First-principles data

[r²SCAN+rVV10] tetragonal silver zinc indium selenide (AgZnInSe3) (space group I-42d): density = 5.65 g/cm³, ΔE vs. competing phases = 15 meV/atom, atomization energy per atom = 3.19 eV per atom
[HSE] hexagonal barium platinum oxide (BaPtO3) (space group P63/mmc): density = 8.269 g/cm³, mean NN distance = 2.182 angstrom, length of lattice vector a = 5.681 angstrom, unit cell dimension c = 5.466 angstrom, Pt-site bond length averaged over the 6 nearest neighbours = 2.017 angstrom
[r²SCAN] IrBe3 (space group P63/mmc): density = 9.58 g/cm³, ΔE vs. competing phases = 88 meV/atom, atomization energy per atom = 5.08 eV per atom, density of states at the Fermi energy = 0.26 per eV per atom
[r²SCAN+U] monoclinic bismuth zinc nickel oxide (Bi2ZnNiO6) (space group P21/c): density = 8.91 g/cm³
[r²SCAN] trigonal lanthanum tantalum nickel germanide (LaTaNi2Ge2) (space group P-3m1): density = 9.138 g/cm³, mean NN distance = 2.579 angstrom, length of lattice vector a = 4.129 angstrom, unit cell dimension c = 7.169 angstrom, Ta-site bond length averaged over the 12 nearest neighbours = 2.720 angstrom
[r²SCAN+U] orthorhombic nickel indium oxide (NiIn2O5) (space group Cmcm): density = 6.72 g/cm³, ΔE vs. competing phases = 99 meV/atom
[a learned potential] a-(Al2O3)0.473(SiO2)0.473(Ta2O5)0.053: density = 3.077 g/cm³, number density (ρN) = 76.853 atoms/nm³, average coordination number of the cations = 4.333
[GGA-PBEsol] tetragonal Sc-W-Mn compound Sc4WMn5 (space group P4/mmm): density = 7.072 g/cm³, mean NN distance = 2.672 angstrom, length of lattice vector a = 3.049 angstrom, unit cell dimension c = 16.13 angstrom, Sc-site bond length averaged over the 8 nearest neighbours = 2.728 angstrom
[r²SCAN+rVV10] amorphous Si58P16Ti15B11 oxide (remark: a learned potential made the glass): density = 2.363 g/cm³, Young's modulus (Y) = 54.3 GPa, average coordination number of the cations = 3.99, average distance between bonded atoms = 1.627 angstrom, ΔE_form = -2.84 eV per atom
[r²SCAN+rVV10] rhombohedral RuMgLaBaO6 (space group R3): density = 6.59 g/cm³, ΔE vs. competing phases = 11 meV/atom, atomization energy per atom = 5.92 eV per atom
[r²SCAN+rVV10] a-(In2O3)0.515(SnO2)0.348(SiO2)0.136 (remark: a learned potential made the glass): density = 6.470 g/cm³, Young's modulus (Y) = 116.148 GPa, average coordination number of the cations = 5.576, average distance between bonded atoms = 2.106 angstrom, ΔE_form = -1.897 eV per atom
[r²SCAN] W69Y31 metallic glass (remark: a learned potential made the glass): density = 12.3 g/cm³
[rev-vdW-DF2] rhombohedral scandium chloride (ScCl) (space group R-3m): density = 2.92 g/cm³, ΔE vs. competing phases = 25 meV/atom, density of states at the Fermi energy = 0.97 per eV per atom
[r²SCAN+rVV10] Ti4V4Re2O25 (space group P-1): density = 3.65 g/cm³, ΔE vs. competing phases = 58 meV/atom, atomization energy per atom = 6.14 eV per atom
[r²SCAN] SrSmCrRuO6 (space group P21): density = 6.91 g/cm³, ΔE vs. competing phases = 37 meV/atom
[GGA-PBEsol] CuZnSe2 (space group R3m): density = 5.69 g/cm³, ΔE vs. competing phases = 36 meV/atom, density of states at the Fermi energy = 0.47 per eV per atom
[r²SCAN+rVV10] Nb4P3N (space group R-3m): density = 6.75 g/cm³, ΔE vs. competing phases = 182 meV/atom, atomization energy per atom = 6.33 eV per atom, density of states at the Fermi energy = 0.32 per eV per atom
[r²SCAN] orthorhombic Zn3LuCaNaO6 (space group P212121): density = 6.38 g/cm³, ΔE vs. competing phases = 77 meV/atom, atomization energy per atom = 4.71 eV per atom
[r²SCAN] orthorhombic Nb-Co-Ni compound Nb2CoNi5 (space group C222): density = 9.298 g/cm³, mean NN distance = 2.560 angstrom, length of lattice vector a = 5.131 angstrom, unit-cell edge length b = 7.299 angstrom, unit cell dimension c = 5.133 angstrom, mean Co–neighbor distance (12 nearest neighbors) = 2.569 angstrom
[r²SCAN] monoclinic W2ZrHfC2N2 (space group C2/m): density = 12.63 g/cm³, mean NN distance = 2.134 angstrom, length of lattice vector a = 20.87 angstrom, unit-cell edge length b = 3.160 angstrom, unit cell dimension c = 5.513 angstrom, angle β between the conventional lattice vectors a and c = 94.31 degrees
[r²SCAN] monoclinic Gd4B3C4 (space group P2/m): density = 7.43 g/cm³
[r²SCAN+rVV10] monoclinic magnesium zirconium selenide (MgZrSe3) (space group C2/m): density = 4.83 g/cm³, ΔE vs. competing phases = 42 meV/atom, atomization energy per atom = 4.67 eV per atom
[r²SCAN+rVV10] a-(ZrO2)0.62(TiO2)0.38 (remark: a learned potential made the glass): density = 4.978 g/cm³, Young's modulus (Y) = 138.889 GPa, average coordination number of the cations = 6.310, average distance between bonded atoms = 2.072 angstrom, ΔE_form = -3.526 eV per atom
[r²SCAN+rVV10] a-(HfO2)0.953(Ta2O5)0.047 (remark: a learned potential made the glass): density = 9.337 g/cm³, Young's modulus (Y) = 148.745 GPa, average coordination number of the cations = 6.456, average distance between bonded atoms = 2.098 angstrom, ΔE_form = -3.659 eV per atom
[r²SCAN+rVV10] orthorhombic bismuth molybdenum oxide (Bi2MoO6) (space group Pca21): density = 8.36 g/cm³, ΔE vs. competing phases = -32 meV/atom, atomization energy per atom = 4.94 eV per atom [measured: density 8.26 g/cm³ (γ, koechlinite, pycnometry)]
[r²SCAN] hexagonal cerium cobalt silicide (Ce2CoSi3) (space group P6/mmm): density = 5.99 g/cm³
[r²SCAN] tetragonal barium lanthanum zinc sulfide (BaLa2ZnS5) (space group I4/mcm): density = 4.85 g/cm³, ΔE vs. competing phases = -9 meV/atom, atomization energy per atom = 5.09 eV per atom
[r²SCAN] LaRh2Al3 (space group P6/mmm): density = 6.53 g/cm³, ΔE vs. competing phases = 82 meV/atom, atomization energy per atom = 5.13 eV per atom, density of states at the Fermi energy = 0.55 per eV per atom
[r²SCAN+rVV10] a-(Al2O3)0.242(SiO2)0.385(HfO2)0.261(ZrO2)0.112 (remark: a learned potential made the glass): density = 4.59 g/cm³
[r²SCAN+rVV10] a-(Al2O3)0.638(ZrO2)0.276(Nb2O5)0.086 (remark: a learned potential made the glass): density = 3.890 g/cm³, Young's modulus (Y) = 147.073 GPa, average coordination number of the cations = 5.084, average distance between bonded atoms = 1.901 angstrom, ΔE_form = -3.252 eV per atom
[HSE] Mg4Hg2Te5S (space group P1): density = 5.001 g/cm³, mean NN distance = 2.669 angstrom, length of lattice vector a = 7.795 angstrom, unit-cell edge length b = 7.800 angstrom, unit cell dimension c = 7.813 angstrom, mean Te–neighbor distance (4 nearest neighbors) = 2.804 angstrom
[r²SCAN+rVV10] amorphous Bi69La22Ti9 oxide (remark: a learned potential made the glass): density = 7.586 g/cm³, Young's modulus (Y) = 49.895 GPa, average coordination number of the cations = 5.300, average distance between bonded atoms = 2.294 angstrom, ΔE_form = -2.033 eV per atom